compound & symmetry & theory & remark & result \\
\hline
millerite (NiS) & R3m & revTPSS & - & net magnetic moment 0.00 μB per formula unit \\
monoclinic CrGa4 & C2/m & LDA & - & total spin moment 0.00 μB/formula unit \\
trigonal Li2GeN2 & P-3m1 & HSE06 & - & total magnetic moment 0.00 μB/formula unit \\
tetragonal RuRh2Co & P4/mmm & HSE06 & - & net magnetic moment per f.u. 2.69 Bohr magnetons \\
FeOCl-type ZrNI & - & r2SCAN+D4 & - & magnetic moment per formula unit 0.00 μB \\
trigonal CaY11Rh6Pt30 & P-3m1 & r²SCAN & the magnetic order is undecided & magnetic moment 1.46 μB per formula unit \\
rhombohedral Mn4Co11Ge5 & R-3m & r²SCAN & - & net magnetic moment 25.99 μB per formula unit \\
Ti7Ga2 & P-3m1 & r²SCAN & - & net magnetic moment 1.54 μB per formula unit \\
trigonal V5Au & P-3c1 & r²SCAN & - & M_tot 0.00 μB per formula unit \\
tetragonal Cd3BeTe4 & I-42m & HSE06 & - & magnetic moment 0.00 μB per formula unit \\
orthorhombic MnB4 & Pnnm & PBEsol & other calculations of this phase find no net moment & net magnetic moment per f.u. 0.52 Bohr magnetons \\
tetragonal CoFePt2 & I-4m2 & r²SCAN & not the ground state & net magnetic moment 1.32 μB/formula unit \\
monoclinic Zr7As4 & C2/m & r²SCAN & - & total spin moment 0.00 μB per formula unit \\
chalcopyrite CdSnP2 & I-42d & r2SCAN+rVV10 & - & total magnetic moment per formula unit 0.00 μB \\
rhombohedral Fe5Al2 & R-3m & r²SCAN & - & net magnetic moment per f.u. 11.64 Bohr magnetons \\
rhombohedral Pm2GeBr2 & R-3m & vdW-DF3-opt2 & 4f moments left out & total magnetic moment per formula unit 0.00 μB \\
Nb7Ga24Sb & P4/mmm & r²SCAN & - & total magnetic moment 0.00 μB/formula unit \\
rhombohedral Li2NiMn3O8 & R-3m & HSE06 & not the ground state & magnetic moment 11.00 μB/formula unit \\
spessartine (Mn3Al2Si3O12) & - & BLYP & in its own antiferromagnetic order & total spin moment 0.00 μB per formula unit \\
orthorhombic VRuOs & Ama2 & r²SCAN & - & net magnetic moment 0.88 μB per formula unit \\
orthorhombic Na2AuP & Cmcm & r²SCAN & - & net magnetic moment per f.u. 0.00 Bohr magnetons \\
trigonal SrFeIrO6 & P312 & HSE06 & the magnetic order is undecided & total magnetic moment 0.00 μB per formula unit \\
orthorhombic Cu2Al2TeSe3 & Fmm2 & HSE06+D3 & - & magnetic moment 0.00 μB/formula unit \\
tetragonal K4NaIn2SbTe4S4 & P-42m & r2SCAN+rVV10 & - & M_tot 0.00 μB per formula unit \\